La4Y5 (I4/mmm); r²SCAN; ⟨q_Bader⟩(La): -0.09 e; ⟨q_Bader⟩(Y): 0.10 e
CaLaAgAu (F-43m); r²SCAN; ⟨q_Bader⟩(Ca): 1.36 e; ⟨q_Bader⟩(La): 1.42 e; ⟨q_Bader⟩(Ag): -1.14 e; ⟨q_Bader⟩(Au): -1.63 e
Mg14BiSb (P-6m2); r²SCAN; ⟨q_Bader⟩(Bi): -2.65 e; ⟨q_Bader⟩(Sb): -2.76 e
La2Ag3In4Ga (P-4m2); r²SCAN; ⟨q_Bader⟩(La): 1.53 e; ⟨q_Bader⟩(Ag): -0.75 e; ⟨q_Bader⟩(In): -0.11 e; ⟨q_Bader⟩(Ga): -0.36 e
Y6Au5Ga (Immm); r²SCAN; ⟨q_Bader⟩(Y): 1.71 e; ⟨q_Bader⟩(Au): -1.78 e; ⟨q_Bader⟩(Ga): -1.35 e
ScTa6Cl18 (R-3); r²SCAN; ⟨q_Bader⟩(Sc): 2.03 e; ⟨q_Bader⟩(Ta): 1.51 e; ⟨q_Bader⟩(Cl): -0.62 e
Hf2TiP2 (P4/mbm); r²SCAN; ⟨q_Bader⟩(Hf): 1.34 e; ⟨q_Bader⟩(Ti): 0.99 e; ⟨q_Bader⟩(P): -1.83 e
Ca2La (Cmcm); r²SCAN; ⟨q_Bader⟩(La): -1.04 e
C9H10N2O4S (P21); r2SCAN+rVV10; ⟨q_Bader⟩(C): 0.51 e; ⟨q_Bader⟩(H): 0.25 e; ⟨q_Bader⟩(O): -1.17 e; ⟨q_Bader⟩(N): -1.32 e; ⟨q_Bader⟩(S): 0.27 e
Ni7Ir3Si4 (C2/m); r²SCAN; ⟨q_Bader⟩(Ni): -0.13 e; ⟨q_Bader⟩(Ir): -0.74 e; ⟨q_Bader⟩(Si): 0.78 e
CmSeBr (P21/c); r2SCAN+rVV10; ⟨q_Bader⟩(Cm): 1.84 e; ⟨q_Bader⟩(Se): -1.14 e; ⟨q_Bader⟩(Br): -0.70 e
PdPt6B3 (P1); r²SCAN; ⟨q_Bader⟩(Pd): 0.15 e; ⟨q_Bader⟩(Pt): -0.30 e; ⟨q_Bader⟩(B): 0.55 e
LaYPtAg (F-43m); r²SCAN; ⟨q_Bader⟩(La): 1.42 e; ⟨q_Bader⟩(Y): 1.67 e; ⟨q_Bader⟩(Pt): -2.00 e; ⟨q_Bader⟩(Ag): -1.10 e
VAl (P2_1/m); r²SCAN; ⟨q_Bader⟩(V): 0.20 e; ⟨q_Bader⟩(Al): -0.20 e
Ti3MnIr2 (P4/mmm); r²SCAN; ⟨q_Bader⟩(Ti): 1.42 e; ⟨q_Bader⟩(Mn): -1.02 e; ⟨q_Bader⟩(Ir): -1.62 e
YCuSnSe3 (P2_1/m); r2SCAN+rVV10; ⟨q_Bader⟩(Y): 1.92 e; ⟨q_Bader⟩(Cu): 0.30 e; ⟨q_Bader⟩(Sn): 1.04 e; ⟨q_Bader⟩(Se): -1.09 e
AuTe2Br (Cm); r2SCAN+rVV10; ⟨q_Bader⟩(Au): -0.19 e; ⟨q_Bader⟩(Te): 0.36 e; ⟨q_Bader⟩(Br): -0.53 e
La2In5Ga (Amm2); r²SCAN; ⟨q_Bader⟩(La): 1.35 e; ⟨q_Bader⟩(In): -0.43 e; ⟨q_Bader⟩(Ga): -0.55 e
Mn3Fe4 (I4/mmm); r²SCAN; ⟨q_Bader⟩(Mn): 0.20 e; ⟨q_Bader⟩(Fe): -0.15 e
Cs2Pu2F7 (Cmmm); r2SCAN+U; ⟨q_Bader⟩(Cs): 0.89 e; ⟨q_Bader⟩(Pu): 2.04 e; ⟨q_Bader⟩(F): -0.84 e
Er2OBr3 (C2/m); r2SCAN+rVV10; ⟨q_Bader⟩(Er): 1.88 e; ⟨q_Bader⟩(O): -1.46 e; ⟨q_Bader⟩(Br): -0.72 e
LuBiO4 (P2_1/c); r²SCAN; ⟨q_Bader⟩(Lu): 2.26 e; ⟨q_Bader⟩(Bi): 2.63 e; ⟨q_Bader⟩(O): -1.22 e
bismuth dioxide (P4_2/mnm); r²SCAN; ⟨q_Bader⟩(Bi): 2.26 e; ⟨q_Bader⟩(O): -1.13 e
SrCa2SiO (P4/mmm); r²SCAN; ⟨q_Bader⟩(Sr): 1.33 e; ⟨q_Bader⟩(Ca): 1.37 e; ⟨q_Bader⟩(Si): -2.52 e; ⟨q_Bader⟩(O): -1.55 e